CrMn$_{3}$B$_{2}$ [Fmm2] by DFT (r2SCAN) -> V/N 9.1 Å³/atom
defect chalcopyrite CdIn$_{2}$Se$_{4}$ by DD-r2SCANH with spin-orbit coupling -> energy by which the lowest direct gap exceeds the band gap with the DD-r2SCANH functional 0.00 eV